DFT results

[GGA-PBEsol] Pb₂SeTe (R-3m): cell volume V (hexagonal axes) = 369.9 Å³, number of formula units Z = 3
[PET-OMat-S (machine-learned potential)] B1 HoS: unit-cell volume = 165.2 Å³, number of atoms in the cell = 8
[r²SCAN] Ag10P2S8ICl3 (Cm): cell volume (48 atoms) = 1062 Å³
[GGA-PBEsol] Y3Ga (Cmmm): unit cell volume (8 atoms) = 213.8 Å³